Computed values

r2SCAN run on CeAlSi2 (P-3m1, No. 164) finished: conventional cell volume (8 atoms) = 166.8 Å³, volume per atom = 20.85 Å³
PBE+D3(BJ) run on In2NP (P-6m2, No. 187) finished: conventional cell volume (Z = 1) = 97.15 Å³
MACE-MPA-0 (machine-learned potential) run on InGaS3 (R32) finished: unit-cell volume (hexagonal axes, 30 atoms) = 620.6 Å³
SevenNet-l3i5 (machine-learned potential) run on cubic potassium metatantalate finished: volume of the conventional unit cell (Z = 1) = 65.48 Å³
r2SCAN run on BN (F-43m) finished: unit cell volume (Z = 4) = 47.04 Å³
revPBE run on HfSiC2 (P3m1, No. 156) finished: unit cell volume (4 atoms) = 54.27 Å³
PBEsol run on Ti4C3O (Cmmm, No. 65) finished: cell volume = 156.9 Å³, number of atoms in the cell = 16, volume per atom = 9.809 Å³
PBE run on ordered Sc0.5In0.5N (R-3m, No. 166) finished: cell volume (hexagonal axes, 12 atoms) = 148.0 Å³
r2SCAN+rVV10 run on pyrite-type PtBi2 (Pa-3) finished: cell volume = 305.4 Å³, number of atoms in the cell = 12, volume per atom = 25.45 Å³
SevenNet-l3i5 (machine-learned potential) run on LaNiAlSb (Pmn21) finished: conventional cell volume (8 atoms) = 179.6 Å³
PBE run on Ag2In (P63/mmc, No. 194) finished: cell volume V (6 atoms) = 118.2 Å³
r2SCAN+rVV10 run on NiPtS2 (Pmc21) finished: unit cell volume (48 atoms) = 750.7 Å³